Simulation summary

## SnSTe (C2/m), (100)-plane biaxial strain: -0.8%
r²SCAN+rVV10 results
lowest zone-center optical phonon frequency (negative if imaginary): 60.63 cm-1